Computed values

With HSEsol, we obtain for monoclinic GeTeO5 (C2/c, No. 15) a unit cell volume of 360.4 Å³ and a number of formula units Z of 4.
Calculations on triclinic ZnBeTeSe (P1, No. 1) with DFT (r2SCAN) yield a unit cell volume (Z = 3) of 272.7 Å³.
Calculations on trigonal Cu2BaGeS4 (P3_121, No. 152) with rev-vdW-DF2 yield a unit cell volume of 519.8 Å³ and a number of formula units Z of 3.
With DFT (r2SCAN), we obtain for TaNi4P2 (P42/mnm) a unit cell volume of 161.1 Å³ and a number of formula units Z of 2.